First-principles data

At the DFT (LDA) level, a neutral vacant Tl site (VTl) in Fr2TlTaO4 in Imm2 (32-atom cell, from the pure elements) (remark: doubtful: it includes the strain energy of another functional's geometry) shows a defect formation enthalpy ΔH_f of 1.82 eV.

According to r2SCAN+U, Y4MgCr3O12 in P-1 has a CBM effective mass of 3.40 m0.

According to r2SCAN+rVV10, Pd(111) in contact with IrO2(100) has an ideal work of separation (W_sep) of 2.32 J/m², an adhesion energy W_ad (capped at twice the metal's surface energy) of 2.32 J/m², an equilibrium contact angle of 77 deg and an equilibrium interface separation d_eq of 1.68 angstrom.

According to r2SCAN+U, Tl3NpI2Br6 in C2/m has a theoretical band-gap energy of 0.16 eV.

At the DFT (r2SCAN) level, VMo2P3 in R32 shows a density of states N(E) averaged over approximately E_F ± 0.4 eV of 0.504 states/eV per atom and an energy of mixing ΔE_mix (reference states: MoP and VP, both in space group P-6m2) of -6.345 meV per atom.

At the HSE06+D3(BJ) level, C7H6ClNO4S in P-1 (-1% uniaxial strain along [001]) (remark: doubtful: the cell may not be fully relaxed) shows a theoretical band-gap energy of 3.64 eV.

At the DFT (r2SCAN) level, VNiSb in P4/nmm shows an absolute value of the spin moment μ_S at the V site (SOC included) of 1.40 μ_B.

According to r2SCAN+rVV10, Be2Mg3Se2Te3 in R3m (+2% biaxial strain in the (0001) plane) has an atomic volume of 26.9 Å3/atom.

According to DFT (r2SCAN), Ta2NbWGe2Si6 in I4mm has a density of 8.994 g/cm³, a mean nearest-neighbor separation of 2.671 angstrom, a unit-cell parameter a of 4.644 angstrom, a unit-cell parameter c of 16.31 angstrom, a mean separation ⟨d⟩ between tungsten and its 10 closest neighbors of 2.698 angstrom and a mean separation ⟨d⟩ between niobium and its 10 closest neighbors of 2.696 angstrom.

At the hybrid DFT (HSE06) level, ZrAuIn in F-43m shows a theoretical direct gap E_g^dir of 0.89 eV, a theoretical fundamental gap including spin–orbit effects of 0.58 eV and a theoretical min. direct gap (incl. SOC) of 0.85 eV.

At the r2SCAN+rVV10, for the best-conducting or the mean polarisation level, Nb2Mo in I4/mmm (remark: above a zero of ε1 at 2.25 eV that is too damped to count) shows a lowest plasmon energy (best-conducting or mean polarization) of 11.03 eV.

At the r2SCAN+rVV10 level, OsHBrCl6 in P1 shows an exfoliation energy normalised by in-plane area of 12.4 meV Å⁻², an exfoliation energy per atom of 61 meV per atom, an electrostatic potential step across the monolayer of 0.53 eV and a vertical distance between the top and bottom atoms of a layer of 3.46 angstrom.

At the DFT (r2SCAN) level, Mg2SnGeP4 in I-4 shows an average total dielectric constant (electronic + ionic) of 10.7, an average polar phonon energy of 46 meV and an average phonon energy of 30 meV.

At the hybrid DFT (HSE06) level, LaU2O6 in P2_1 shows a theoretical band-gap energy of 1.76 eV.

According to r2SCAN+rVV10, CsLiNpS3 in Cmcm has an absolute value of the spin moment μ_S at the Np site (SOC included) of 2.77 μ_B.

At the DFT (PBEsol) level, Y5Ge6 in Cmmm shows a density of states N(E) averaged over approximately E_F ± 0.4 eV of 0.449 states/eV per atom.

According to r2SCAN+U+rVV10, Cs2AgCrI6 in Fm-3m has a cesium 5p occupation number per atom of 6.0, a centroid of the occupied Cs 5p PDOS (E_VBM = 0) of -7.43 eV, a silver 4d occupation number per atom of 9.9, a centroid of the occupied Ag 4d PDOS (E_VBM = 0) of -3.27 eV, a chromium 3d occupation number per atom of 4.7 and a centroid of the occupied Cr 3d PDOS (E_VBM = 0) of -2.30 eV.

According to hybrid DFT (HSE06), C_i migration in hexagonal La2O3 (q=+4) (remark: The lowest form's or the saddle's largest moves, in the smaller cell and then in HSE06, add up to over 0.8 Å, so HSE06's value is less sure; In earlier runs, with structures that HSE06 relaxed itself, its barrier was 1.57 eV, so r2SCAN's may not suit this or the later methods; this method missed its lab check) has a migration energy barrier E_m within the (0 0 1) plane of 1.47 eV.

At the DFT (r2SCAN) level, Ca3Pt4Ga2 in C2/m shows an atomic volume of 21.0 Å3/atom.

At the hybrid DFT (HSE06) level, S vacancy in Mg2SeS in P3m1 shows a (2+/0) transition level above the valence band of 2.16 eV and a (2+/0) transition level below the conduction band of 1.69 eV.

At the DFT (r2SCAN) level, Sc5Al3N8 in R-3m shows a softest optical mode frequency at q = 0 (negative if unstable) of 86.75 cm-1, a direction-averaged lattice contribution to the thermal conductivity at 300 K of 19.23 W/m-K, a phonon thermal conductivity κ_ph in the plane normal to c at 300 K of 19.00 W/m-K, a lattice thermal conductivity κ_L along c at 300 K of 19.70 W/m-K and a lattice thermal conductivity (κ_xx + κ_yy + κ_zz)/3 at 300 K with one isotope per element of 19.23 W/m-K.

At the DFT (r2SCAN) level, Ba3In2MoO9 in P-3m1 shows an optical dielectric constant of 4.76, a lattice contribution to the static dielectric constant of 32.7, a refractive index n of 2.18, an optical birefringence of 0.009, a R (below E_g) of 0.138 and an α_e of 28.7 Å³ per formula unit.

According to hybrid DFT (HSE06), the (011) surface of EuCl2 in Pnma (ending in Cl over Cl and Eu, from the bulk band edges) has a surface ionization potential of 5.59 eV.

According to r2SCAN+rVV10 and HSE06, C8H4MnO4 in P2/c has an optical dielectric constant of 3.06, a refractive index n of 1.75, an optical birefringence of 0.340, a R (below E_g) of 0.074, an α_e of 16.8 Å³ per formula unit and a largest ω_LO among the polar modes of 3202 cm-1.

According to r2SCAN+rVV10, Ba2SeS in Pmmn has a distance between the nearest barium and sulfur atoms of 3.19 angstrom and a distance between the nearest barium and selenium atoms of 3.25 angstrom.

At the DFT (r2SCAN) level, CaMg3Cu2 in P6/mmm shows a real part of the dielectric function at 633 nm of -17 and an ε_2 at 633 nm of 8.4.

At the DFT (r2SCAN) level, a-W-Si (39 at.% Si, balance W) (remark: a learned potential made the glass) shows a density of 13.7 g/cm³.

According to DFT (r2SCAN), HgZnS2 in Cm has a maximum thickness-shear-mode (TSM) coupling coefficient k² of 5.0 %, a maximum clamped-film piezoelectric constant e_31,f of 0.52 C/m² and a max. energy harvesting FoM of 2.3 GPa.

At the hybrid DFT (HSE06) level, Ga on Si's site in amorphous Si2N2O (mean over sites) (remark: this method missed its lab check in oxides; a learned potential made the glass; only 1 of 6 sites gave a value) shows an E_vert(-2→-1) referenced to the valence band maximum of 3.18 eV and an E_CBM − ε_vert(-2→-1) of 1.53 eV.

According to r2SCAN+rVV10, Ba3GeO in Pnma has a largest principal value of the r2SCAN BTE lattice thermal conductivity tensor at 300 K of 1.25 W/m-K.

At the hybrid DFT (HSE06) level, MgNiAgIn in F-43m shows a theoretical band-gap energy of 0.00 eV.

According to hybrid DFT (HSE06), YInF6 in Fm-3m has a theoretical band-gap energy of 8.28 eV.